C14 Laves phase ThMn2 [P63/mmc] / r²SCAN / G-modulus: 49 GPa / Young's modulus (Y): 116 GPa
EuBrCl [Pnma] / r2SCAN+rVV10 / G-modulus: 20.5 GPa / Young's modulus (Y): 53.0 GPa / Poisson's ratio: 0.30 / density: 5.65 g/cm³ / hydrostatic bulk modulus: 43.1 GPa / universal elastic anisotropy index: 0.34
KZn2(BO3)Br2 [R32, #155] / r²SCAN / G-modulus: 14 GPa / Young's modulus (Y): 36 GPa
Ba3Fe2O8 [C2/m, #12] / r2SCAN+U / G-modulus: 28.4 GPa / Young's modulus (Y): 75.7 GPa / Poisson's ratio: 0.33 / density: 5.33 g/cm³ / hydrostatic bulk modulus: 73.9 GPa / universal elastic anisotropy index: 0.77
Y4Au3Al [Pmm2, #25] / r²SCAN / G-modulus: 21.8 GPa / Young's modulus (Y): 59.9 GPa / Poisson's ratio: 0.38 / density: 8.39 g/cm³ / hydrostatic bulk modulus: 80.0 GPa / universal elastic anisotropy index: 6.1
Hf2ZrNiIr2Al3 [Amm2, #38] / r²SCAN / G-modulus: 69.1 GPa / Young's modulus (Y): 183 GPa / Poisson's ratio: 0.32 / density: 10.8 g/cm³ / hydrostatic bulk modulus: 172 GPa / universal elastic anisotropy index: 2.2
YMg2Au3 [P-3m1, #164] / r²SCAN / G-modulus: 28.6 GPa / Young's modulus (Y): 77.1 GPa / Poisson's ratio: 0.35 / density: 10.2 g/cm³ / hydrostatic bulk modulus: 82.6 GPa / universal elastic anisotropy index: 1.1
NaTiO2 [C2/m, #12] / r2SCAN+U / G-modulus: 68.7 GPa / Young's modulus (Y): 172 GPa / Poisson's ratio: 0.25 / density: 3.87 g/cm³ / hydrostatic bulk modulus: 110 GPa / universal elastic anisotropy index: 0.88
CsTmZnTe3 [Cmcm] / r2SCAN+rVV10 / G-modulus: 16 GPa / Young's modulus (Y): 39 GPa
Mg2NiZn3 [R-3m, #166] / r²SCAN / G-modulus: 62 GPa / Young's modulus (Y): 152 GPa
Y2Co2In [Immm, #71] / r²SCAN / G-modulus: 35 GPa / Young's modulus (Y): 91 GPa
Ba2Ho(BO3)2Cl [P2_1/m, #11] / r²SCAN / G-modulus: 33.4 GPa / Young's modulus (Y): 87.6 GPa / Poisson's ratio: 0.31 / density: 5.17 g/cm³ / hydrostatic bulk modulus: 72.3 GPa / universal elastic anisotropy index: 1.8
LaMn2B6 [Immm] / r²SCAN / G-modulus: 177 GPa / Young's modulus (Y): 407 GPa / Poisson's ratio: 0.15 / density: 5.99 g/cm³ / hydrostatic bulk modulus: 191 GPa / universal elastic anisotropy index: 0.16
AlIrO4 [Cmmm, #65] / r²SCAN / G-modulus: 130 GPa / Young's modulus (Y): 333 GPa / Poisson's ratio: 0.28 / density: 7.96 g/cm³ / hydrostatic bulk modulus: 246 GPa / universal elastic anisotropy index: 1.6
trigonal YOF / r²SCAN / G-modulus: 69.5 GPa / Young's modulus (Y): 180 GPa / Poisson's ratio: 0.29 / density: 5.23 g/cm³ / hydrostatic bulk modulus: 146 GPa / universal elastic anisotropy index: 0.60; vs experimental value: density = 5.23 g/cm³ (rhombohedral, powder, X-ray density, X-ray diffraction)
Er5Rh2O12 [C2/m, #12] / r²SCAN / G-modulus: 76 GPa / Young's modulus (Y): 199 GPa